DFT results

We ran PBE+U on Zn2MnFe3O8 (space group C2/m) and found that its net moment is 0.99 μB per formula unit. We ran PBE on RbNi3S4 (space group P6/mmm, #191) and found that its net moment is 0.98 μB per formula unit. When LiCuMn2O4 (space group P-1, #2) is calculated with PBE (remark: another spin order may be lower), the net moment is 8.0 μB per formula unit. When H4CuO2Br2 (space group C2/m, #12) is calculated with AM05+U+SOC (remark: not the ground state), the net moment is 0.99 μB per formula unit. When LiCa5V3O9 (space group Cm, #8) is calculated with HSE06 (remark: the magnetic order is undecided), the net moment is 2.00 μB per formula unit. When Pd3NiZn2 (space group P4/mmm, #123) is calculated with PBEsol+SOC (remark: another spin order may be lower), the net moment is 0.55 μB per formula unit. When Bi2CoMnO6 (space group P21/c, #14) is calculated with r2SCAN, the net moment is 6.0 μB per formula unit. When BaCd2P2 (space group P-3m1, #164) is calculated with r2SCAN+rVV10, the net moment is 0.00 μB per formula unit. When TlGe3SbTe5 (space group R3m, #160) is calculated with HSE06, the net moment is 0.00 μB per formula unit. We ran HSE06 on K2HgSnTe4 (space group I-42m, #121) and found that its net moment is 0.00 μB per formula unit. We ran r2SCAN+U on Li5Cr8Mo3O19 (space group P1, #1) (remark: the magnetic order is undecided) and found that its net moment is 9.00 μB per formula unit. We ran r2SCAN+U on ilmenite nickel titanium oxide (space group R-3, #148) and found that its net moment is 0.00 μB per formula unit. We ran r2SCAN+rVV10 on KNdTe4 (space group P4/nbm) (remark: 4f moments left out) and found that its net moment is 0.00 μB per formula unit. We ran r2SCAN on Hf3Rh4 (space group R-3) and found that its net moment is 0.00 μB per formula unit. We ran r2SCAN+rVV10 on La2Ni2As (space group Cmcm, #63) and found that its net moment is 0.54 μB per formula unit. We ran r2SCAN on Ba2PdO3 (space group Immm) and found that its net moment is 0.00 μB per formula unit. When RbVNiO6 (space group Imma) is calculated with r2SCAN (remark: another spin order may be lower), the net moment is 0.62 μB per formula unit. We ran HISS on CrBiSe2 (space group R-3m, #166) and found that its net moment is 0.00 μB per formula unit. When AuO2F6 (space group P-1, #2) is calculated with vdW-DF-C09, the net moment is 1.00 μB per formula unit. We ran r2SCAN+U on Sr3LaMn2Ti2O12 (space group R-3m, #166) and found that its net moment is 0.00 μB per formula unit. When lithium nitrate (space group R-3c, #167) is calculated with rev-vdW-DF2, the net moment is 0.00 μB per formula unit. When K2Y2S3 (space group R-3m, #166) is calculated with optB86b-vdW, the net moment is 0.00 μB per formula unit. We ran r2SCAN on Ca5GeP2 (space group Pnma, #62) and found that its net moment is 0.00 μB per formula unit. When CuAl3As2Se2 (space group P-4m2) is calculated with r2SCAN, the net moment is 0.00 μB per formula unit.